Computed values

According to r2SCAN+U shifted to the HSE06 gap, FeSnF6 (space group P-1) has a n (λ = 589 nm, E at 51° to a) of 1.50, an index of refraction at 589 nm along a principal axis tilted 30° from b of 1.51 and a n at 589 nm along the indicatrix axis 35° from the crystallographic c axis of 1.51.